Crystal, Symmetry, Functional, Result
RhCd2, "P4/mmm, No. 123", WC, cell volume 61.09 Å³; number of formula units Z 1
LiCuSe2, Pnnm, r2SCAN+rVV10, cell volume (Z = 2) 149.8 Å³; volume per atom 18.72 Å³
Mn3O5, "P-1, No. 2", PBE+U, cell volume 181.3 Å³; number of formula units Z 2
Ir2AuZn3, "Cmmm, No. 65", PET-OMAD-S (machine-learned potential), cell volume 166.4 Å³; number of formula units Z 2
YCuO2, "P2_1/m, No. 11", r2SCANh, cell volume (Z = 20) 1236 Å³
LiSbP2O7, "P2_1, No. 4", DFT (r2SCAN), cell volume (22 atoms) 312.0 Å³
4H-SiC, "P6_3mc, No. 186", hybrid DFT (HSE06), cell volume (Z = 4) 82.10 Å³
CaAu5, "F-43m, No. 216", hybrid DFT (HSE06), cell volume (24 atoms) 477.4 Å³
ZrSiC2, "P6_3mc, No. 186", PET-OMAD-S (machine-learned potential), cell volume (Z = 2) 105.9 Å³; volume per atom 13.24 Å³
Sc4FeAg, C2/c, DFT (r2SCAN), cell volume 503.0 Å³; number of atoms in the cell 24
Sc5In2Si, "I4/mcm, No. 140", DFT (r2SCAN), cell volume (32 atoms) 696.3 Å³
MnIrO3, R-3, r2SCAN+U, "cell volume (hexagonal axes, 30 atoms) 331.8 Å³"